Calculated properties

Formula	Space group	Method	Compression modulus [GPa]
VRuRhZn	F-43m	r²SCAN	244